{"formula": "Ba2Cu7(AsO4)6", "sg": "P-1", "xc": "Boltzmann equation in r2SCAN+U", "remark": "without scattering by spins", "κL,max/κL,min (r2SCAN+U, 300 K)": 1.46, "lattice thermal conductivity along the least conductive direction at 300 K (r2SCAN+U) [W/mK]": 1.57, "directionally averaged κL at 300 K (BTE, r2SCAN+U) [W/mK]": 1.96}